Calculated properties

Ni2In on GaN(000-1) by r2SCAN with HSE06 band edges (remark: this method failed its lab check) -> electron injection barrier 1.93 eV, hole injection barrier 1.22 eV
trigonal CaIr2P2 (#154), Se_P center, defect formation energy minimized over growth conditions by r2SCAN with HSE06 band edges (remark: further charges may be stable) -> defect formation energy with EF halfway between the VBM and CBM 2.71 eV
monoclinic RbLiSi2O5 (#4) by r²SCAN -> average net Bader charge per Rb atom 0.88 e, average net Bader charge per Li atom 0.90 e, average net Bader charge per Si atom 3.32 e, average net Bader charge per O atom -1.69 e
monoclinic Ag2CdSiSeS3 (#8) by full matrix elements in PBEsol, on HSE06's bands -> electron mobility calculated with full electron–phonon matrix elements 330 cm²/(V s)